First-principles data

PET-OMat-S (machine-learned potential) gives a neutral vacancy on the yttrium sublattice (site 2 of 4) in Y8CoIn3 (space group P63mc, hexagonal) (24-atom supercell, referenced to the pure elements) an energy of formation of 1.95 eV. DFT-r2SCAN gives a neutral copper-on-aluminum antisite defect (8-fold site) in SrCu2Al3 (space group Cmcm, orthorhombic) (24-atom supercell, referenced to the pure elements) an energy of formation of 0.52 eV. r²SCAN+rVV10 gives a neutral vacancy on the selenium sublattice in In2ZrSe3 (space group P21/m, monoclinic) (selenium chemical potential at its upper limit) an energy of formation of 2.64 eV. DFT (LDA) predicts that a neutral titanium-on-silicon antisite defect (next to 2 Si, 4 Ta and 2 V) in TiTa2VSi8 (space group C2, monoclinic) (36-atom supercell, referenced to the pure elements) (remark: doubtful: it includes the strain energy of another functional's geometry) has an energy of formation of -0.09 eV.